DFT results

With optB88-vdW, we obtain for Nb5Ge3 [I4/mcm] a volume per atom of 16.8 Å^3/atom.

Calculations on Hf4InAlC2 [P-3m1] with r²SCAN yield a volume per atom of 17.1 Å^3/atom.

With r²SCAN, we obtain for orthorhombic KAuCO₃ [Ibca, #73] a volume per atom of 14.5 Å^3/atom.

Calculations on RhCu7 [Fm-3m] with r²SCAN yield a volume per atom of 11.8 Å^3/atom.

Calculations on C14H11FN2OS [P-1] with r2SCAN+rVV10 yield a volume per atom of 10.5 Å^3/atom.

With SevenNet-0 (machine-learned potential), we obtain for hexagonal Nb₄CuGaC₂ [P-6m2, #187] a volume per atom of 14.4 Å^3/atom.

With vdW-DF-cx, we obtain for ReTe2 [P-1] a volume per atom of 25.2 Å^3/atom.

Calculations on rhombohedral Fe₃Co₂Al₃ [R3m, #160] (under an applied pressure of 9 GPa) with MACE-MPA-0 (machine-learned potential) yield a volume per atom of 11.3 Å^3/atom.